First-principles data

crystal & space group & theory & result & expt. \\
\hline
TaAgTl2S4 & C2, monoclinic & r2SCAN+rVV10 & ρ_calc 6.47 g/cm3; E_hull (compound itself excluded from the hull) 26 meV/atom; atomisation energy per atom 4.26 eV/atom & - \\
CuBeSi & P4/nmm & DFT-r2SCAN & ρ_calc 4.82 g/cm3; E_hull (compound itself excluded from the hull) 198 meV/atom; atomisation energy per atom 4.01 eV/atom; Fermi-level density of states 0.22 per eV per atom & - \\
ThCH & C2/m, monoclinic & DFT-r2SCAN & ρ_calc 9.16 g/cm3; atomisation energy per atom 5.84 eV/atom; Fermi-level density of states 0.30 per eV per atom & - \\
BeSrSi & P6_3/mmc, hexagonal & DFT-r2SCAN & ρ_calc 3.19 g/cm3; E_hull (compound itself excluded from the hull) 35 meV/atom; Fermi-level density of states 0.21 per eV per atom & - \\
Hg3SeS2 & C2, monoclinic & r2SCAN+rVV10 & ρ_calc 8.37 g/cm3; E_hull (compound itself excluded from the hull) 4 meV/atom; atomisation energy per atom 2.09 eV/atom & - \\
ZnAu2Gd & Fm-3m, cubic & DFT-r2SCAN & ρ_calc 12.83 g/cm3; E_hull (compound itself excluded from the hull) 61 meV/atom; atomisation energy per atom 3.69 eV/atom; Fermi-level density of states 0.53 per eV per atom & - \\
In3Mg & R-3m, rhombohedral & DFT-PBE & ρ_calc 5.98 g/cm3; E_hull (compound itself excluded from the hull) 15 meV/atom; atomisation energy per atom 2.14 eV/atom; Fermi-level density of states 0.50 per eV per atom & - \\
BeSc3B4C & P-6, hexagonal & r2SCAN+rVV10 & ρ_calc 3.63 g/cm3; E_hull (compound itself excluded from the hull) 112 meV/atom; atomisation energy per atom 6.19 eV/atom; Fermi-level density of states 0.29 per eV per atom & - \\
La2Mg & P-3m1 & DFT-r2SCAN & ρ_calc 5.23 g/cm3; atomisation energy per atom 3.22 eV/atom; Fermi-level density of states 0.812 per eV per atom & - \\
RhTaAs & Pnma, orthorhombic & DFT-r2SCAN & ρ_calc 12.97 g/cm3; E_hull (compound itself excluded from the hull) 118 meV/atom; atomisation energy per atom 5.94 eV/atom; Fermi-level density of states 0.56 per eV per atom & - \\
MoTiNa2O6 & R3, rhombohedral & DFT-r2SCAN & ρ_calc 4.21 g/cm3; E_hull (compound itself excluded from the hull) 53 meV/atom; atomisation energy per atom 5.46 eV/atom & - \\
sodium arsenide & P6_3/mmc, hexagonal & r2SCAN+rVV10 & ρ_calc 2.45 g/cm3; E_hull (compound itself excluded from the hull) -240 meV/atom; atomisation energy per atom 2.16 eV/atom & density 2.37 g/cm³ (Na3As type, X-ray density) \\
Hg4YNa3 & Im-3m, cubic & DFT-r2SCAN & ρ_calc 8.05 g/cm3; atomisation energy per atom 1.44 eV/atom; Fermi-level density of states 0.778 per eV per atom & - \\
Cu2La4O4Se3 & R-3m, rhombohedral & r2SCAN+rVV10 & ρ_calc 6.51 g/cm3; E_hull (compound itself excluded from the hull) 42 meV/atom; atomisation energy per atom 6.10 eV/atom & - \\
Re6VB3 & P6_3mc, hexagonal & DFT-r2SCAN & ρ_calc 16.99 g/cm3; E_hull (compound itself excluded from the hull) 11 meV/atom; atomisation energy per atom 7.20 eV/atom; Fermi-level density of states 0.52 per eV per atom & - \\
In2K & Imma, orthorhombic & DFT-r2SCAN & ρ_calc 4.66 g/cm3; atomisation energy per atom 2.16 eV/atom; Fermi-level density of states 0.63 per eV per atom & - \\
CaYCd2 & Fm-3m & DFT-r2SCAN & ρ_calc 5.52 g/cm3; atomisation energy per atom 2.47 eV/atom; Fermi-level density of states 0.601 per eV per atom & - \\
Li3LaSb2 & P-3m1 & DFT-PBE & ρ_calc 4.82 g/cm3; E_hull (compound itself excluded from the hull) -37 meV/atom; atomisation energy per atom 3.30 eV/atom & - \\
PbCa3 & Pm-3m, cubic & DFT-r2SCAN & ρ_calc 4.24 g/cm3; E_hull (compound itself excluded from the hull) 53 meV/atom; atomisation energy per atom 2.75 eV/atom; Fermi-level density of states 0.07 per eV per atom & - \\
sodium lanthanum sulfide & R-3m, rhombohedral & r2SCAN+rVV10 & ρ_calc 3.67 g/cm3; atomisation energy per atom 4.97 eV/atom & - \\
SnCs2I3Br3 & R3m, rhombohedral & r2SCAN+rVV10 & ρ_calc 4.67 g/cm3; E_hull (compound itself excluded from the hull) 13 meV/atom; atomisation energy per atom 2.79 eV/atom & - \\
3R-ZrCl2 & R3m & r2SCAN+D4 & ρ_calc 4.10 g/cm3; E_hull (compound itself excluded from the hull) -92 meV/atom & - \\
NaAs4O6Br & R3m, rhombohedral & vdW-DF3-opt2 & ρ_calc 3.90 g/cm3; E_hull (compound itself excluded from the hull) 30 meV/atom & - \\
FeBiRa2O6 & Fm-3m, cubic & r2SCAN+U & ρ_calc 9.20 g/cm3; E_hull (compound itself excluded from the hull) -8 meV/atom & - \\